Simulation summary

With r2SCAN+rVV10, we obtain for C17H16Br2N2O2Zn (P-1, triclinic) an energy above hull (E_hull) of 250 meV atom⁻¹, a cohesion energy of 4.85 eV per atom and a mass density of 2.08 g/cc. Calculations on CsNaThO3 (P21/m, monoclinic) with DFT (r2SCAN) yield an energy above hull (E_hull) of 64 meV atom⁻¹, a cohesion energy of 5.41 eV per atom, a mass density of 5.61 g/cc and a formation energy E_f calculated with spin–orbit coupling (SOC) of -2.704 eV per atom. Calculations on Fr2SeCl6 (Fm-3m, cubic) with r2SCAN+rVV10 yield an energy above hull (E_hull) of 0.0 meV atom⁻¹, a mass density of 4.41 g/cc and a formation energy E_f calculated with spin–orbit coupling (SOC) of -1.416 eV per atom. With r2SCAN+rVV10, we obtain for DyPSe4 (P-1, triclinic) (remark: 4f levels left out) an energy above hull (E_hull) of 0.0 meV atom⁻¹ and a mass density of 5.26 g/cc. With DFT (r2SCAN), we obtain for Ca2Y3NpN6 (C2/m, monoclinic) an energy above hull (E_hull) of 20 meV atom⁻¹, a cohesion energy of 5.83 eV per atom, a mass density of 6.28 g/cc and a formation energy E_f calculated with spin–orbit coupling (SOC) of -1.705 eV per atom. Calculations on Zn2In2S5 (P63mc, hexagonal) with r2SCAN+rVV10 yield an energy above hull (E_hull) of 85 meV atom⁻¹, a cohesion energy of 3.45 eV per atom and a mass density of 4.41 g/cc. Calculations on Mn23FeO32 (P-1, triclinic) with r2SCAN+U yield an energy above hull (E_hull) of 3 meV atom⁻¹ and a mass density of 4.81 g/cc. As measured, CaLa2S4 (I-43d) has a density of 4.61 g/cm³. With r2SCAN+rVV10, we obtain for calcium lanthanum sulfide (Pnma, orthorhombic) an energy above hull (E_hull) of 103 meV atom⁻¹, a cohesion energy of 5.70 eV per atom and a mass density of 3.96 g/cc. Calculations on BaCo(AsO4)2 (R-3, rhombohedral) with r2SCAN+U yield an energy above hull (E_hull) of 89 meV atom⁻¹ and a mass density of 5.03 g/cc. Calculations on Rb2GeBr2Cl4 (I4/mmm, tetragonal) with r2SCAN+rVV10 yield an energy above hull (E_hull) of 6 meV atom⁻¹, a cohesion energy of 3.10 eV per atom and a mass density of 3.59 g/cc. When MnGeO3 (orthopyroxene (enstatite type), Pbca) is measured, the density is 4.777 g/cm³ (X-ray lattice constants). With r2SCAN+U, we obtain for manganese metagermanate ilmenite an energy above hull (E_hull) of 0.0 meV atom⁻¹ and a mass density of 5.57 g/cc. When SrHBr (P4/nmm) is measured, the density is 4.24 g/cm³ (PbFCl type). Calculations on strontium hydride bromide (P4/nmm, tetragonal) with DFT (r2SCAN) yield an energy above hull (E_hull) of 0.0 meV atom⁻¹, a cohesion energy of 3.43 eV per atom and a mass density of 4.28 g/cc. Calculations on Sr2ErPaS6 (P21/c, monoclinic) with r2SCAN+rVV10 (remark: 4f levels left out) yield an energy above hull (E_hull) of 0.0 meV atom⁻¹, a mass density of 4.97 g/cc and a formation energy E_f calculated with spin–orbit coupling (SOC) of -2.252 eV per atom. Calculations on RaBi2F12 (P1, triclinic) with DFT (r2SCAN) yield an energy above hull (E_hull) of 0.0 meV atom⁻¹, a cohesion energy of 3.56 eV per atom, a mass density of 5.71 g/cc and a formation energy E_f calculated with spin–orbit coupling (SOC) of -2.381 eV per atom. Calculations on FeSn2F6 (P21/c) with r2SCAN+U yield an energy above hull (E_hull) of 35 meV atom⁻¹, a mass density of 3.96 g/cc and a formation energy E_f calculated with spin–orbit coupling (SOC) of -2.418 eV per atom. With r2SCAN+rVV10, we obtain for CaSn2GeTe4 (P2/m, monoclinic) an energy above hull (E_hull) of 60 meV atom⁻¹, a cohesion energy of 3.48 eV per atom, a mass density of 5.82 g/cc and a formation energy E_f calculated with spin–orbit coupling (SOC) of -0.569 eV per atom.